* CuSn4S8 [F-43m]: r2SCAN energy above hull 22 meV/atom, cohesive energy 3.58 eV/atom, states at Fermi level 0.23 per eV per atom, unenhanced Sommerfeld coefficient 6.9 mJ/(mol K²), density 4.56 g/cm³, formation energy with spin-orbit coupling -0.452 eV/atom
* BaAg6Ga2 [P4/mmm, No. 123]: r2SCAN energy above hull 36 meV/atom, cohesive energy 2.93 eV/atom, states at Fermi level 0.38 per eV per atom, unenhanced Sommerfeld coefficient 8.10 mJ/(mol K²), density 8.20 g/cm³